r2SCAN+D3(BJ) gives C2H6Cu (P21/c) a volume of the unit cell of 133.9 Å³ and a number of atoms in the cell of 18.
PBEsol gives Sr2BiSbO4BrCl (Pm) a volume of the unit cell (Z = 1) of 216.8 Å³.
PBE gives VMnB3 (Cmcm) a cell volume V of 160.8 Å³ and a number of atoms in the cell of 20.
PET-OMat-S+D3(BJ) (machine-learned potential) gives In3PAsSb (Cm) a unit cell volume of 708.5 Å³ and a number of formula units Z of 4.
PBEsol0 predicts that magnesium monoxide (Fm-3m) has a volume of the conventional unit cell (8 atoms) of 72.67 Å³.
r2SCAN gives KSrZr2F11 (Immm) a conventional cell volume of 483.3 Å³, a number of formula units Z of 2 and a volume per atom of 16.11 Å³.
r2SCAN+rVV10 gives Li2CdZnP2 (P3m1) a conventional cell volume of 100.3 Å³, a number of formula units Z of 1 and a volume per atom of 16.72 Å³.
r2SCAN gives NiPdO2 (R-3m) a unit cell volume (hexagonal axes) of 127.9 Å³ and a number of formula units Z of 3.
vdW-DF3-opt1 predicts that InGa5As5Sb (P3m1) has a unit-cell volume of 297.8 Å³ and a number of formula units Z of 1.
SevenNet-l3i5 (machine-learned potential) gives Sc4O3S3 (R32) a conventional cell volume (hexagonal axes) of 482.0 Å³ and a number of formula units Z of 3.
PBEsol gives wurtzite InN (P63mc) a volume of the conventional unit cell (Z = 2) of 61.91 Å³ and a volume per atom of 15.48 Å³.
r2SCAN+rVV10 gives potassium octafluororhenate(VI) (Pnma) a cell volume V of 604.1 Å³, a number of atoms in the cell of 44 and a volume per atom of 13.73 Å³.
r2SCAN+rVV10 gives germanium disulphide (P42/nmc) a volume of the conventional unit cell (6 atoms) of 132.8 Å³.
r2SCAN gives ScWN3 (P21/m) a unit-cell volume (10 atoms) of 139.7 Å³ and a volume per atom of 13.97 Å³.
r2SCAN gives KLa3S2F6 (P4mm) a cell volume V (12 atoms) of 220.1 Å³.
HSE06 predicts that LaRhC2 (Amm2) has a unit-cell volume (8 atoms) of 118.9 Å³.